Calculated properties

* NaRhZrO4 (space group Imma), V on Zr's site: hybrid DFT (HSE06) transition level ε(+/0) measured from the VBM 0.23 eV, transition level ε(+/0) measured down from the CBM 2.85 eV, transition level ε(0/−) measured from the VBM 1.53 eV, transition level ε(0/−) measured down from the CBM 1.55 eV, transition level ε(−/2−) measured from the VBM 2.29 eV, transition level ε(−/2−) measured down from the CBM 0.79 eV
* monoclinic ZrO2 (space group P21/c), F on O's site next to a vacancy of O: DFT (r2SCAN) (remark: at or just beyond a band edge in HSE06) transition level ε(−/2−) measured from the VBM 4.35 eV
* Ag2InAlO4 (space group P-3m1), Al vacancy (V_Al): r²SCAN with HSE06 band edges (remark: further charges may be stable) transition level ε(+/−) measured from the VBM 0.40 eV, transition level ε(+/−) measured down from the CBM 1.64 eV, transition level ε(2−/3−) measured from the VBM 1.40 eV, transition level ε(2−/3−) measured down from the CBM 0.65 eV
* alpha-quartz SiO2, F–Zr defect pair (F_i–Zr_Si): hybrid DFT (HSE06) (remark: Zr_Si–F_i(+1) can rearrange into a lower defect; Zr_Si–F_i can rearrange into a lower defect; the host may rearrange around Zr_Si–F_i(+1)) transition level ε(+/0) measured from the VBM 0.89 eV, transition level ε(+/0) measured down from the CBM 6.89 eV
* monoclinic HfO2 (space group P21/c), W–C defect pair (W_Hf–C_O): DFT (r2SCAN) (remark: the host may rearrange around C_O–W_Hf(+4); C_O–W_Hf can rearrange into a lower defect) transition level ε(4+/2+) measured from the VBM 1.37 eV
* MgZn7O8 (space group P3m1), Al incorporated on the Zn sublattice (Al_Zn), Wyckoff position 3d (0.83, 0.17, 0.5): DD-RSH-CAM transition level ε(+/0) measured from the VBM 4.33 eV, transition level ε(+/0) measured down from the CBM 0.04 eV
* BiSnSbO6 (space group P-31c), Nb incorporated on the Sn sublattice (Nb_Sn): r²SCAN with HSE06 band edges transition level ε(+/0) measured from the VBM 2.47 eV
* forsterite (Mg2SiO4) (space group Pnma), native Mg interstitial (Mg_i): hybrid DFT (HSE06) (remark: further charges may be stable) transition level ε(2+/+) measured from the VBM 5.73 eV, transition level ε(2+/+) measured down from the CBM 0.96 eV, transition level ε(+/0) measured from the VBM 6.37 eV, transition level ε(+/0) measured down from the CBM 0.32 eV
* Y2Hf2O5Se2 (space group I4/mmm), Nb incorporated on the Hf sublattice (Nb_Hf): r²SCAN with HSE06 band edges (remark: further charges may be stable) transition level ε(0/−) measured from the VBM 2.47 eV
* Ag3PS4 (space group Pmn21), As incorporated on the S sublattice (As_S), crystallographic site 4b, atomic coordinates (0.22, 0.66, 0.57): hybrid DFT (HSE06) transition level ε(+/0) measured from the VBM 0.15 eV, transition level ε(+/0) measured down from the CBM 2.09 eV, transition level ε(0/−) measured from the VBM 1.06 eV, transition level ε(0/−) measured down from the CBM 1.18 eV
* BeSnAsP (space group I212121), Cr incorporated on the Sn sublattice (Cr_Sn): hybrid DFT (HSE06) transition level ε(0/−) measured from the VBM 0.42 eV, transition level ε(0/−) measured down from the CBM 0.96 eV, transition level ε(−/2−) measured from the VBM 1.20 eV, transition level ε(−/2−) measured down from the CBM 0.18 eV
* Bi4Ta2O11 (space group P-1), Sn incorporated on the Bi sublattice (Sn_Bi), Wyckoff site 2i, x = 0.07, y = 0.05, z = 0.32: hybrid DFT (HSE06) transition level ε(+/−) measured from the VBM 1.73 eV, transition level ε(+/−) measured down from the CBM 2.33 eV
* beta-Si3N4, P–Hf defect pair (P_Si–Hf_Si): PBE0 transition level ε(+/−) measured from the VBM 4.08 eV, transition level ε(−/3−) measured from the VBM 5.06 eV
* LiMg2InSe4 (space group Pmn21), Se vacancy (V_Se), crystallographic site 4b, atomic coordinates (0.25, 0.33, 0.12): r²SCAN+rVV10 with HSE06 band edges (remark: further charges may be stable) transition level ε(2+/0) measured from the VBM 1.33 eV, transition level ε(2+/0) measured down from the CBM 1.78 eV
* ZnInGaO4 (space group R3m), F at an interstitial site (F_i): r²SCAN with HSE06 band edges (remark: further charges may be stable) transition level ε(0/−) measured from the VBM 1.04 eV, transition level ε(0/−) measured down from the CBM 1.97 eV
* SnPO3F (space group P21/c), Cl incorporated on the O sublattice (Cl_O), reduced coordinates (0.24, 0.58, 0.98), position 4e: r²SCAN+rVV10 with HSE06 band edges transition level ε(+/−) measured from the VBM 2.64 eV, transition level ε(+/−) measured down from the CBM 1.81 eV
* LaPdSbO6 (space group P312), Pd vacancy (V_Pd): r²SCAN with HSE06 band edges (remark: further charges may be stable) transition level ε(2−/4−) measured from the VBM 2.02 eV, transition level ε(2−/4−) measured down from the CBM 1.53 eV
* Rb2Hg2SnTe4 (space group C2/m), La incorporated on the Hg sublattice (La_Hg): r²SCAN+rVV10 with HSE06 band edges transition level ε(+/0) measured from the VBM 0.74 eV, transition level ε(+/0) measured down from the CBM 0.00 eV
* Cd4Te3S (space group Pmm2), vanadium incorporated on the Cd sublattice, crystallographic site 1b, atomic coordinates (0, 0.5, 0.06): r²SCAN+rVV10 with HSE06 band edges transition level ε(+/0) measured from the VBM 0.62 eV, transition level ε(+/0) measured down from the CBM 0.73 eV
* InP, vacancy–S defect pair (V_In–S_P): hybrid DFT (HSE06) (remark: S_P–v_In(+4) can rearrange into a lower defect; the host may rearrange around S_P–v_In(+4); S_P–v_In(+1) can rearrange into a lower defect; S_P–v_In can rearrange into a lower defect; at or just beyond a band edge in HSE06) transition level ε(4+/+) measured from the VBM -0.08 eV, transition level ε(4+/+) measured down from the CBM 1.43 eV
* Ca(N3)2 (space group Fddd), O incorporated on the N sublattice (O_N), 32h position, fractional coordinates 0.03, 0.31, 1.0: hybrid DFT (HSE06) transition level ε(+/0) measured from the VBM 1.94 eV, transition level ε(+/0) measured down from the CBM 2.82 eV, transition level ε(0/−) measured from the VBM 2.82 eV, transition level ε(0/−) measured down from the CBM 1.95 eV
* CuScHfSe4 (space group Imma), Mg incorporated on the Sc sublattice (Mg_Sc): hybrid DFT (HSE06) transition level ε(0/−) measured from the VBM 0.00 eV, transition level ε(0/−) measured down from the CBM 0.59 eV
* C4H12CaO10 (space group P-1), N incorporated on the O sublattice (N_O), Wyckoff site 2i, x = 0.18, y = 0.52, z = 0.41: hybrid DFT (HSE06) (remark: further charges may be stable) transition level ε(+/−) measured from the VBM 2.47 eV, transition level ε(+/−) measured down from the CBM 3.66 eV
* Sr6Pd5O15 (space group C2), Cl incorporated on the O sublattice (Cl_O), Wyckoff position 4c at (0.14, 0.85, 0.85): hybrid DFT (HSE06) transition level ε(+/0) measured from the VBM 1.27 eV, transition level ε(+/0) measured down from the CBM 1.27 eV